With OFR2, we obtain for FeRhPtNi (Pmmm, no. 47) (remark: another spin order may be lower) a total magnetic moment per formula unit of 4.94 μB.
With r²SCAN+rVV10, we obtain for LiPb2Br5 (C2/c) a total magnetic moment per formula unit of 0.00 μB.